Simulation summary

When Li₄TlBiO₆ (C2) is calculated with DFT (r2SCAN), the main component V_zz of the EFG tensor at Tl is 9.27 ×10²¹ V/m², the EFG asymmetry parameter η at the Tl site is 0.22, the main component V_zz of the EFG tensor at Bi is -5.39 ×10²¹ V/m², the EFG asymmetry parameter η at the Bi site is 0.27, the modulus of the bismuth nuclear quadrupole coupling e²Qq/h is 55.0 MHz and the maximum bismuth nuclear quadrupole resonance (NQR) frequency is 9.11 MHz.
When Y₂RhIr₃Ga₄ (P4̄m2) is calculated with DFT (r2SCAN), the volume-specific absorption cross-section σ_abs/V of a small sphere in H₂O (400–700 nm) is 15 μm²/μm³ and the volume-specific absorption cross-section σ_abs/V of a small sphere in H₂O (700–1350 nm) is 5.1 μm²/μm³.
We ran r2SCAN with HSE06 band edges on a Se_Hg center in HgBeSe₂ (Pna2₁) (under the most favorable growth conditions for the defect) and found that its formation energy with the Fermi level at midgap is 1.39 eV.
We ran DFT (r2SCAN) on the (001) surface of CrB-type ZrAl (terminated by ZrAl over ZrAl) and found that its perpendicular relaxation of the outermost zirconium atoms away from the slab's central plane is -0.16 Å and its perpendicular relaxation of the outermost aluminum atoms away from the slab's central plane is 0.09 Å.
We ran r2SCAN with HSE06 band edges on interstitial H in Ag2Ga2SeS3 (C2) (in the growth that favours it most) and found that its formation energy with the Fermi level at midgap is 1.38 eV.
We ran DFT (r2SCAN) on barium dititanate (C2/m) (+3.38% [100]/[010] shear strain) and found that its strain energy is 2.628 meV per atom and its shearing stress (τ) is 2.866 GPa.
We ran MACE-MPA-0 (machine-learned potential) on Ba₂MnTeO₆ (P4/mmm) and found that its G_H is 61.04 GPa, its Young's modulus E in the Hill approximation is 151.6 GPa, its c11 is 218.1 GPa, its c12 is 68.32 GPa, its c13 is 60.11 GPa and its c33 is 113.9 GPa.
We ran HSE06 + SOC on electrons in Rb4Mg3H10 (Cmce) and found that its absolute Seebeck coefficient S(T = 300 K) at doping level N = 1e+18 cm⁻³ is -476 uV/K, its absolute Seebeck coefficient S(T = 300 K) at doping level N = 1e+19 cm⁻³ is -282 uV/K and its absolute Seebeck coefficient S(T = 300 K) at doping level N = 1e+20 cm⁻³ is -124 uV/K.
When Mg₅PdZn₄ (P4/mmm) is calculated with DFT (r2SCAN), the hyperbolic window width is 0.00 eV and the mean imaginary dielectric constant ε₂ due to interband transitions at wavelengths of 800 to 2500 nm is 67.
We ran DFT (r2SCAN) on CaMg₁₄Cu (Amm2) and found that its Fermi-level DOS projected onto Ca 3d orbitals (per eV per Ca atom) is 0.85 and its Fermi-level DOS projected onto Cu 3d orbitals (per eV per Cu atom) is 0.060.
We ran r2SCAN+rVV10 on Rb₂ZnGeS₄ (Fddd) and found that its hull distance is 13 meV per atom, its atomization energy per atom is 3.54 eV atom⁻¹ and its crystallographic density D_x is 3.30 g/cm3.
When NiGaV₃Se₈ (R3m) is calculated with DFT (r2SCAN), the vibrational Helmholtz energy A_vib at 50 K is 31 meV per atom, the vibrational Helmholtz energy A_vib at 100 K is 27 meV per atom, the vibrational Helmholtz energy A_vib at 200 K is 8 meV per atom, the vibrational Helmholtz energy A_vib at 298 K is -22 meV per atom, the vibrational Helmholtz energy A_vib at 600 K is -156 meV per atom and the vibrational Helmholtz energy A_vib at 1000 K is -394 meV per atom.
We ran r2SCAN+rVV10 on BaTe3 (Pmm2) and found that its volume-specific absorption cross-section σ_abs/V of a small sphere in H₂O (400–700 nm) is 15 μm²/μm³ and its volume-specific absorption cross-section σ_abs/V of a small sphere in H₂O (700–1350 nm) is 9.1 μm²/μm³.
We ran r2SCAN+rVV10 on a vertical PtSSe/HfS₂ heterostructure of monolayers and found that its E_bind is 14.40 meV Å⁻², its d_int is 3.395 Å and its interface dipole potential step is -0.063 eV.
When Mo₂CoRh (Pmmm) is calculated with DFT (r2SCAN), the magnetic moment per atom is 0.00 μB per atom.
We ran r2SCAN+U on Fe₄O₃F₅ (Imm2) and found that its minimum Fe–O interatomic distance is 1.88 Å and its minimum Fe–F interatomic distance is 2.01 Å.